DFT results

PET-MAD-S 1.6+D3(BJ) (machine-learned potential) predicts that LaH2Cl [C2/m] has a cell volume per atom of 17.3 Å3/atom. r2SCAN+rVV10 gives Rb2SeBr4Cl2 [I4/mmm] a cell volume per atom of 30.4 Å3/atom. HSE06 gives CsMg4SbAs2 [P4/mmm] (+2% biaxial strain in the (100) plane) a cell volume per atom of 30.0 Å3/atom. PET-MAD-S 1.6 (machine-learned potential) predicts that ordered Ta5Mo0.5W0.5 [C2/m] has a cell volume per atom of 17.7 Å3/atom.